Simulation summary

r²SCAN+rVV10 shifted to the HSE06 gap predicts that C₈H₂₀N₂O₉ (space group C2/c) has a static index of refraction (electronic only) of 1.52, an electronic dielectric constant of 2.31, a refractive index at a wavelength of 589 nm of 1.53, an optical birefringence (λ → ∞) of 0.169, a Δn at 589 nm of 0.179 and an Abbe coefficient of 61.